Calculated properties

* alpha-HIO3: HSE06 with spin-orbit coupling bandgap calculated using HSE06 with SOC 4.40 eV, valence-band-edge spin splitting calculated with HSE06 43 meV, HSE06 spin splitting at the conduction band minimum 373 meV, valley splitting Δv of the valence band edge at the HSE06 level 0.000 meV, Eg^dir − Eg (HSE06+SOC) 0.17 eV
* ClGaTe (Pnnm), two-dimensional structure, 2 layers: PBE+D3(BJ) energy of cleavage 0.3 J/m²